Simulation summary

Within DFT (PBE), RbCuHfN2 (P-4m2) is found to have a unit-cell volume (5 atoms) of 94.80 Å³. Within DFT (r2SCAN), CrB-type strontium monogermanide is found to have a unit cell volume of 230.4 Å³, a number of atoms in the cell of 8 and a volume per atom of 28.80 Å³. Within Tersoff (force field), GeSi3 (P-4m2) is found to have a volume of the unit cell of 82.56 Å³ and a number of formula units Z of 1. CsClF6 (R-3) was studied in DFT (PBEsol) (remark: doubtful), where its volume of the conventional unit cell (hexagonal axes, Z = 3) equals 425.0 Å³.